Cr1 O8 Rb1 Te2 in P3̄, no. 147 was studied in r²SCAN (remark: another spin order may be lower), where its total magnetic moment equals 3.0 μB per formula unit.
Within GGA-PBE, B12 Be3 Mg5 in R3̄m, no. 166 is found to have a magnetic moment per formula unit of 0.00 μB.
B1 Fe1 Se3 in P3̄m1, no. 164 was studied in r2SCAN+rVV10 (remark: the magnetic order is undecided), where its magnetic moment per formula unit equals 0.85 μB.
Within r2SCAN0, Ca1 F9 Na1 Y2 in P3̄, no. 147 is found to have a magnetic moment of 0.00 μB per formula unit.
Ta2VSe2S4 in Cm was studied in r2SCAN+rVV10, where its magnetic moment per formula unit equals 0.00 μB.
Within HSEsol, O6 Si2 Ti1 in C2, no. 5 is found to have a magnetic moment of 0.00 μB per formula unit.
Cs18 O17 Ti4 in P2₁/c, no. 14 was studied in r²SCAN, where its net magnetic moment per formula unit equals 0.00 μB.
Within PBE+U, Ag1 Gd2 P1 Si1 in Cmc2₁, no. 36 is found to have a net moment of 0.00 μB per formula unit.
Ba2YbAg5S6 in C2/m was studied in r²SCAN, where its total magnetic moment equals 0.81 μB/formula unit.
Pt2Cu in P-3m1 was studied in r²SCAN, where its net moment equals 0.00 μB per formula unit.
Within r2SCAN+rVV10, RbBaP in F-43m is found to have a net magnetic moment of 0.00 μB per formula unit.
Within r2SCAN+rVV10, I12 Mn1 Zr6 in R3̄, no. 148 (remark: the magnetic order is undecided) is found to have a total spin moment of 0.00 μB/formula unit.